Calculated properties

1. beta-Ga2Se3 (space group Cc), interstitial Ga, in the growth that favours it most: r2SCAN with HSE06 band edges midgap formation energy 2.01 eV
2. tetragonal Ag2Y2Ca (space group P4/mbm): r2SCAN Ca 3d PDOS at EF (states/eV/Ca atom) 0.56, Y 4d PDOS at EF (states/eV/Y atom) 1.66, Ag 4d PDOS at EF (states/eV/Ag atom) 0.044
3. tetragonal CuPdTi2 (space group I4/mmm): r2SCAN calculated band gap Eg 0.00 eV
4. K2Ni2PuS4 (space group C2/m): r2SCAN n(K 3p) per atom summed over filled states 6.0, normalized first moment of the occupied K 3p projected density of states about EF -14.73 eV, n(Ni 3d) per atom summed over filled states 8.7, normalized first moment of the occupied Ni 3d projected density of states about EF -2.23 eV, n(Pu 6d) per atom summed over filled states 2.4, n(Pu 5f) per atom summed over filled states 5.3